{"formula": "orthorhombic MgMoTeO6 (magnesium telluromolybdate)", "sg": "#18", "xc": "r2SCAN+rVV10", "⟨q_Bader⟩(Mg) [e]": 1.77, "⟨q_Bader⟩(Mo) [e]": 2.72, "⟨q_Bader⟩(Te) [e]": 2.48, "⟨q_Bader⟩(O) [e]": -1.16}
{"formula": "Z-phase TaCrN", "sg": "P4/nmm", "xc": "MACE-MPA-0 (machine-learned potential)", "formation enthalpy [eV atom⁻¹]": -0.81}
{"formula": "hexagonal Al5O7(OH)", "sg": "#186", "xc": "r2SCAN", "electron effective mass [mₑ]": 0.41}
{"formula": "Si2(CN2)N2", "sg": "Aea2", "case": "Cu on C's site", "xc": "DD-RSH-CAM", "zero-phonon line (ZPL) for hole capture at q = -1 [eV]": 3.85, "mean phonon energy of the q → q + 1 hole-capture transition with q = -1 [meV]": 60, "full width at half maximum of the emission band at 300 K for hole capture at charge -1 [eV]": 0.83}
{"formula": "YPd5As2", "sg": "Immm", "xc": "r2SCAN", "4d-projected electron count per Y site in the occupied bands": 1.9, "centre of gravity of the occupied Y 4d states with respect to the Fermi energy [eV]": -2.79, "4d-projected electron count per Pd site in the occupied bands": 9.2, "centre of gravity of the occupied Pd 4d states with respect to the Fermi energy [eV]": -3.15, "4s-projected electron count per As site in the occupied bands": 1.6, "centre of gravity of the occupied As 4s states with respect to the Fermi energy [eV]": -12.24}
{"formula": "orthorhombic Y2ScInN4", "sg": "#25", "xc": "PET-OMat-S (machine-learned potential)", "average volume per atom [Å3/atom]": 13.5}
{"formula": "orthorhombic CuScSn2S5", "sg": "#36", "xc": "r2SCAN", "average QTAIM atomic volume of Cu [Å3]": 13.6, "average QTAIM atomic volume of Sc [Å3]": 10.2, "average QTAIM atomic volume of Sn [Å3]": 20.9, "average QTAIM atomic volume of S [Å3]": 27.1}
{"formula": "rhombohedral Sc2MoAl3", "sg": "#166", "case": "neutral vacancy on the scandium sublattice (V_Sc), 24-atom cell", "xc": "LDA", "average DOS within approximately ±0.4 eV of the Fermi level [states/eV per atom]": 0.727}
{"formula": "PdBi2F12", "sg": "P-1", "xc": "r2SCAN+rVV10", "average volume per atom [Å3/atom]": 12.8}
{"formula": "trigonal HfZr2C3", "sg": "#164", "xc": "OFR2", "average volume per atom [Å3/atom]": 12.8}
{"formula": "orthorhombic Sc6PS4", "sg": "#63", "xc": "r2SCAN", "Sc 3d partial density of states at the Fermi level per eV per Sc atom": 0.82, "P 3p partial density of states at the Fermi level per eV per P atom": 0.042, "S 3p partial density of states at the Fermi level per eV per S atom": 0.056}
{"formula": "monoclinic Ca2ZrTiO6", "sg": "#12", "case": "on the lattice of Sr2ZrTiO6", "xc": "r2SCAN", "remark": "doubtful: two programs disagree under PBEsol", "lowest zone-centre optic mode frequency (negative when imaginary) [cm^-1]": -76.83}
{"formula": "trigonal BeSe (beryllium selenide)", "sg": "#164", "xc": "r2SCAN+rVV10", "monolayer thickness t (top to bottom atomic plane) [angstrom]": 3.04, "strain ε of the layer when freed from the bulk [%]": 0.0, "d_interlayer (bulk) [angstrom]": 6.41, "min. interlayer contact length [angstrom]": 3.98}
{"formula": "monoclinic MoGeAs", "sg": "#12", "xc": "r2SCAN", "plasma frequency ω_p [eV]": 1.11, "v_F,rms [×10⁵ m/s]": 2.72, "resistivity–mean free path product (ρλ) [×10⁻¹⁶ Ω m²]": 119, "smallest intraband plasma frequency [eV]": 0.86, "max. plasma freq. [eV]": 1.36, "ρλ product along the best axis [×10⁻¹⁶ Ω m²]": 84.0}
{"formula": "hexagonal Nb4GaSnC2", "sg": "#187", "xc": "r2SCAN", "resistivity–mean free path product along the worst axis [×10⁻¹⁶ Ω m²]": 40.8}
{"formula": "cubic KPbTa2O6", "sg": "#225", "case": "-1% uniaxial strain along [110]", "xc": "OFR2", "average DOS within approximately ±0.2 eV of the Fermi level [states/eV per atom]": 0.247}
{"formula": "tetragonal Ca2Pd3Bi4", "sg": "#139", "xc": "r2SCAN+rVV10", "plasma frequency ω_p [eV]": 3.78, "v_F,rms [×10⁵ m/s]": 5.82, "resistivity–mean free path product (ρλ) [×10⁻¹⁶ Ω m²]": 21.9, "smallest intraband plasma frequency [eV]": 1.43, "max. plasma freq. [eV]": 4.52, "ρλ product along the best axis [×10⁻¹⁶ Ω m²]": 15.6}
{"formula": "I-43d Cu15Si4(110) on Fm-3m Co(110)", "xc": "r2SCAN+rVV10", "work per unit area to separate the interface into two free surfaces [J m⁻²]": 4.25, "shortest nearest-neighbor distance across the interface [angstrom]": 2.35, "Φ(film) − Φ(substrate) [eV]": -0.13}
{"formula": "KLiAl2Si2", "sg": "P4/nmm", "xc": "r2SCAN", "density ρ [g/cm3]": 2.02, "decomposition energy ΔE_d (compound minus competing phases) [meV/atom]": 54, "atomization energy per atom [eV atom⁻¹]": 3.31, "density of states at the Fermi energy [per eV per atom]": 0.11}
{"formula": "tetragonal MgAu2F8", "sg": "#82", "xc": "r2SCAN", "m_e* (DOS) [mₑ]": 5.1, "effective density of states in the conduction band at 300 K [cm⁻³]": 2.9e+20, "energy separation between the two lowest conduction bands [eV]": 0.11, "m_h* [mₑ]": 16, "m*_DOS,h [mₑ]": 15, "valence-band effective DOS at 300 K [cm⁻³]": 1.5e+21}
{"formula": "AlN (aluminum nitride)", "case": "platinum-for-aluminum substitution (Pt_Al), in the growth that favours it most", "xc": "r2SCAN with HSE06 band edges", "formation energy at the VBM for charge state +3 [eV]": 3.02, "formation energy at the VBM for charge state +2 [eV]": 3.19, "formation energy at the VBM for charge state +1 [eV]": 4.06, "formation energy at the VBM for charge state 0 [eV]": 5.89, "formation energy at the VBM for charge state -1 [eV]": 8.93, "formation energy at the VBM for charge state -2 [eV]": 12.68}
{"formula": "orthorhombic BaLaON", "sg": "#29", "xc": "r2SCAN", "phonon free energy F_ph(50 K) [meV/atom]": 38, "phonon free energy F_ph(100 K) [meV/atom]": 34, "phonon free energy F_ph(200 K) [meV/atom]": 16, "phonon free energy F_ph(298 K) [meV/atom]": -13, "phonon free energy F_ph(600 K) [meV/atom]": -141, "phonon free energy F_ph(1000 K) [meV/atom]": -369}
{"formula": "cubic TiTaMoCo (110) surface", "sg": "#216", "case": "8.7 Å film", "xc": "N12", "workfunction [eV]": 4.21}
{"formula": "tetragonal YSc8", "sg": "#139", "xc": "r2SCAN", "real part of the relative permittivity at 633 nm": -2.2, "optical dielectric constant (imaginary part, 633 nm)": 11}